DFT results

SnCd4Se5 (I-4) was studied in DFT (r2SCAN), where its conventional cell volume (Z = 2) equals 610.8 Å³ and its volume per atom equals 30.54 Å³.
Within r2SCAN+rVV10, ordered TaW0.2Mo0.8 (P4/mmm, No. 123) is found to have a cell volume V of 165.4 Å³ and a number of atoms in the cell of 10.
Sn2SSe (R-3m) was studied in rSCAN, where its unit cell volume (hexagonal axes) equals 309.0 Å³ and its number of formula units Z equals 3.
SrCd2I6 (P-31m) was studied in r2SCAN+rVV10, where its unit-cell volume equals 354.2 Å³ and its number of atoms in the cell equals 9.
Within DFT-PBE, GeMn2Nb9Ni2 (I4/mcm, No. 140) is found to have a cell volume V (56 atoms) of 899.9 Å³.
ZnMn2O4 (I41/amd) was studied in rVV10, where its cell volume V equals 312.2 Å³ and its number of atoms in the cell equals 28.
Within DFT (r2SCAN), Co3NPt (Pm-3m, No. 221) is found to have a conventional cell volume (Z = 1) of 54.44 Å³ and a volume per atom of 10.89 Å³.
AuCs2CuTe2 (C2/m, No. 12) was studied in mBEEF, where its unit cell volume (Z = 2) equals 541.0 Å³.
Within r2SCAN+SOC, Au4InY (Cmmm, No. 65) is found to have a volume of the unit cell (Z = 2) of 235.3 Å³ and a volume per atom of 19.60 Å³.
Cr2KO3Rb (R-3m, No. 166) was studied in CHGNet 0.3.0 (machine-learned potential), where its unit cell volume (hexagonal axes) equals 629.1 Å³ and its number of atoms in the cell equals 21.
Within DFT (r2SCAN), Ba2CuScO4 (P4/mmm) is found to have a unit-cell volume (Z = 1) of 135.8 Å³.
perovskite calcium hafnium sulfide was studied in r2SCANh, where its cell volume V equals 436.8 Å³ and its number of formula units Z equals 4.